{"compound": "Nb3Pd", "space_group": "Pm-3n, No. 223", "system": "(211) slab", "method": "the study of adsorption in HSE06+D4 (starting from r2SCAN's structures)", "O* adsorption energy ΔE_ads (hybrid DFT, HSE06+D4) [eV]": -3.101}